{"compound": "MoTlCsBr6", "space_group": "P-31c", "method": "DFT-HSE06", "largest sphere-integrated Mo moment magnitude [μB]": 2.11, "largest sphere-integrated Tl moment magnitude [μB]": 0.22}